Computed values

Calculations on PbSe(100) [Fm3̄m]/Zn₂SnO₄(001) [Imma] [spinel (100)] with r2SCAN+rVV10 yield a shortest distance across of 2.38 Å.